First-principles data

With r2SCAN, we obtain for Rh2Pt3Sn (Fddd) a site moments (Rh) of 0.58 μB. Calculations on Mn6Co5Ir (Immm) with r2SCAN yield a site moments (Ir) of 0.09 μB. Calculations on La4NiAg3 (Pmm2) with r2SCAN yield a site moments (Ni) of 0.05 μB. With r2SCAN, we obtain for Sc3CoNi2 (P4/mmm) a site moments (Co) of 1.32 μB and a site moments (Ni) of 0.22 μB. With r2SCAN, we obtain for VRh3Pt12 (P4/mmm) a site moments (V) of -1.50 μB. Calculations on Ca8GaSn2 (C2/m) with r2SCAN yield a site moments (Ga) of -0.07 μB. With r2SCAN+U, we obtain for NiZr4(PO4)6 (Pc) a site moments (Ni) of 1.69 μB. Calculations on MnRh5Ga4 (P4/mmm) with r2SCAN yield a site moments (Mn) of 4.00 μB. Calculations on Cr4InGeC2 (P-6m2) with r2SCAN yield a site moments (In) of -0.08 μB and a site moments (Ge) of 0.09 μB. With r2SCAN, we obtain for HfFe3Co8Ga4 (R-3m) a site moments (Hf) of -0.17 μB. Calculations on Na4Ac3PuS8 (R-3m) with r2SCAN+rVV10 yield a site moments (Pu) of 4.76 μB. Calculations on EuPtSbO6 (P-31c) with r2SCAN yield a site moments (Eu) of 6.05 μB, a site moments (Pt) of -0.04 μB and a site moments (O) of -0.03 μB. With r2SCAN+U, we obtain for La4NiCo3O12 (P-1) a site moments (Ni) of 1.57 μB. With r2SCAN, we obtain for Mn7GaN2 (P4/mmm) a site moments (Ga) of -0.09 μB and a site moments (N) of -0.04 μB. With r2SCAN, we obtain for CoPd4Al5 (P4/mmm) a site moments (Co) of 1.01 μB. With r2SCAN+U, we obtain for plutonium(III) fluoride (P63/mmc) a site moments (Pu) of 4.48 μB. With r2SCAN+rVV10, we obtain for RbNpS2 (P63/mmc) a site moments (Np) of 3.68 μB and a site moments (S) of -0.03 μB. With r2SCAN+rVV10, we obtain for K2FeGeTe4 (I-42m) a site moments (Fe) of 3.43 μB and a site moments (Te) of 0.04 μB. Calculations on LaYNb (P4/nmm) with r2SCAN yield a site moments (Y) of 0.20 μB. Calculations on RbIn2TiI6 (P1) with r2SCAN+U+rVV10 yield a site moments (Ti) of 0.99 μB. Calculations on K2NiBr6 (Fm-3m) with r2SCAN+U+rVV10 yield a site moments (Ni) of 1.05 μB and a site moments (Br) of -0.12 μB. Calculations on ScNbNi14 (P4/mmm) with r2SCAN yield a site moments (Sc) of -0.08 μB and a site moments (Nb) of -0.11 μB. Calculations on LuFe4Ge2 (Pnnm) with r2SCAN yield a site moments (Lu) of -0.10 μB and a site moments (Ge) of -0.05 μB. With r2SCAN+U, we obtain for KSr2NpCl8 (P2/m) a site moments (Np) of 3.71 μB. Calculations on Mo2Fe3Si (P63/mmc) with r2SCAN yield a site moments (Mo) of 0.09 μB, a site moments (Fe) of 2.48 μB and a site moments (Si) of -0.07 μB.